At the DFT-r2SCAN level, Ag2MgGeS4 [I-4] shows an electron polaron coupling constant α of 0.502, an electron polaron binding energy Ep of 18 meV, a polaron mass for electrons of 0.25 m_e and an average LO phonon energy of 37 meV.
At the DFT-r2SCAN level, Ac2AgIrO8 [No. 2] shows an average volume per atom of 14.2 Å3/atom.